DFT (r2SCAN) run on Ca2GaRhO5 [Cmc21], at 300 K finished: force from third-order IFCs as % of that from second-order IFCs at classical thermal displacements = 16, percent of heat-carrying phonon scattering due to four-phonon processes = 7, off-diagonal contribution to lattice thermal conductivity in percent = 7
DFT (r2SCAN) run on Na₂MnCr₂Se₆ (sodium manganese chromium selenide) [C2/m], at 600 K finished: force from third-order IFCs as % of that from second-order IFCs at classical thermal displacements = 27, percent of heat-carrying phonon scattering due to four-phonon processes = 18, off-diagonal contribution to lattice thermal conductivity in percent = 18
DFT (r2SCAN) run on Ca₃Si₂As₄ [C2/c], at 600 K finished: force from third-order IFCs as % of that from second-order IFCs at classical thermal displacements = 27, percent of heat-carrying phonon scattering due to four-phonon processes = 12, off-diagonal contribution to lattice thermal conductivity in percent = 14
DFT (r2SCAN) run on KYbSiS₄ [P2₁], at 600 K finished: force from third-order IFCs as % of that from second-order IFCs at classical thermal displacements = 27, percent of heat-carrying phonon scattering due to four-phonon processes = 16, off-diagonal contribution to lattice thermal conductivity in percent = 25
DFT (r2SCAN) run on Na₂Ca₃Si₃O₁₀ [C2/c], at 600 K finished: force from third-order IFCs as % of that from second-order IFCs at classical thermal displacements = 20, percent of heat-carrying phonon scattering due to four-phonon processes = 13, off-diagonal contribution to lattice thermal conductivity in percent = 33
DFT (r2SCAN) run on Ti₇VN₈ (titanium vanadium nitride) [Fm3̄m], at 600 K finished: force from third-order IFCs as % of that from second-order IFCs at classical thermal displacements = 18, percent of heat-carrying phonon scattering due to four-phonon processes = 34
r²SCAN+U run on CaV₄O₉ (calcium vanadium oxide) [P4/n], at 300 K finished: force from third-order IFCs as % of that from second-order IFCs at classical thermal displacements = 15, percent of heat-carrying phonon scattering due to four-phonon processes = 6, off-diagonal contribution to lattice thermal conductivity in percent = 6
r²SCAN+rVV10 run on CuGa₃As₂Te₂ [P4̄m2], at 600 K finished: force from third-order IFCs as % of that from second-order IFCs at classical thermal displacements = 26, percent of heat-carrying phonon scattering due to four-phonon processes = 22, off-diagonal contribution to lattice thermal conductivity in percent = 2